Calculated properties

The (01-12) facet of Ca4PdO6 (R-3c) (terminated by half a plane of Ca over O, from the bulk band edges) was studied in hybrid DFT (HSE06), where its conduction band minimum below the vacuum level equals 0.01 eV.

The (001) surface of AgPbAsS3 (P21/c) (3.6 Å film) was studied in hybrid DFT (HSE06), where its conduction band minimum below the vacuum level equals 3.31 eV.

Within hybrid DFT (HSE06), the (0 0 1) facet of IrSiTe (P21/c) (terminated by Te over Si, from the bulk band edges) is found to have a conduction band minimum below the vacuum level of 3.92 eV.

The (110) surface of Sr2MgRhO6 (I4/m) (ending in Sr2O2 over O, from the bulk band edges) was studied in hybrid DFT (HSE06), where its conduction band minimum below the vacuum level equals 4.21 eV.